Computed values

Calculations on Zr$_{2}$MoSi$_{2}$ in C2/m, #12 with r²SCAN yield a volume of the unit cell of 350.4 Å³ and a number of formula units Z of 4.
Calculations on TbY$_{2}$AuZn$_{2}$ in P$\bar{3}$m1, #164 with GGA-PBEsol yield a unit cell volume of 132.4 Å³ and a number of atoms in the cell of 6.